DFT results

| compound | symmetry | method | result |
|---|---|---|---|
| ZrSSe | Cm, no. 8 | rVV10 | volume of the unit cell (Z = 8) 591.4 Å³ |
| ordered InTe0.25Se0.375S0.375 | Cm, no. 8 | rVV10 | unit cell volume (32 atoms) 994.4 Å³; volume per atom 31.08 Å³ |
| Ba2CdOsO6 | Fm-3m | AM05 | volume of the unit cell 575.7 Å³; number of atoms in the cell 40 |
| InGaSbAs | P3m1, no. 156 | PET-OMAD-S+D3(BJ) (machine-learned potential) | unit-cell volume 329.6 Å³; number of formula units Z 3 |
| Sr2Sn | Pnma, no. 62 | MACE-MPA-0 (machine-learned potential) | unit cell volume 453.8 Å³; number of atoms in the cell 12 |
| MgZrGa6 | P4/mmm, no. 123 | r2SCAN | volume of the unit cell 137.6 Å³; number of atoms in the cell 8 |
| V5Se2 | I4/mmm, no. 139 | optPBE-vdW | volume of the conventional unit cell (Z = 2) 224.9 Å³ |
| Pr2ScRhO6 | P2_1/c, no. 14 | r2SCAN | volume of the unit cell (20 atoms) 253.6 Å³ |
| NaMn3CrTe5 | Ama2, no. 40 | r2SCAN | unit cell volume 1002 Å³; number of formula units Z 4 |
| Na2LaBiS4 | P2/m, no. 10 | r2SCAN+rVV10 | volume of the conventional unit cell (Z = 1) 194.3 Å³ |
| LiMnAlSb2 | P-4m2, no. 115 | r2SCAN | unit cell volume 130.1 Å³; number of formula units Z 1; volume per atom 26.01 Å³ |
| MgCo2P2 | Fmmm, no. 69 | PBEsol | unit cell volume 249.4 Å³; number of atoms in the cell 20 |
| WCu | P4/mmm, no. 123 | PBEsol | cell volume V 27.13 Å³; number of formula units Z 1 |
| germanium monotelluride | P6_3/mmc, no. 194 | PBEsol | volume of the unit cell (Z = 2) 104.1 Å³ |
| Hg6ZnS2Se5 | R3m, no. 160 | Stillinger-Weber (force field) | unit cell volume (hexagonal axes) 1108 Å³; number of formula units Z 3; volume per atom 26.39 Å³ |
| SiSH2 | Cm, no. 8 | optB88-vdW | cell volume V 142.7 Å³; number of atoms in the cell 8 |
| Sc3In3TiSe8 | R-3m | PBEsol | conventional cell volume (hexagonal axes) 1106 Å³; number of atoms in the cell 45 |
| ScRh3B | P4/m, no. 83 | PBEsol | cell volume 672.5 Å³; number of atoms in the cell 50; volume per atom 13.45 Å³ |
| ordered In0.5Ga0.5N | Cm, no. 8 | PET-OMat-S (machine-learned potential) | volume of the unit cell 330.3 Å³; number of atoms in the cell 24 |
| bismuth telluride chloride | P6_3mc, no. 186 | HSE06+D3 | cell volume 187.3 Å³; number of formula units Z 2 |
| Cu9O8(O2) | P21/c | r2SCAN+U+rVV10 | cell volume V (38 atoms) 388.4 Å³ |
| ReCd8Zn7Si16P32 | C2, no. 5 | r2SCAN | conventional cell volume (128 atoms) 2565 Å³ |
| ordered KIn0.75Ga0.25S2 | P1, no. 1 | r2SCAN | unit cell volume (16 atoms) 446.2 Å³ |
| ReCoB | Pnma, no. 62 | PBEsol | conventional cell volume 116.6 Å³; number of formula units Z 4 |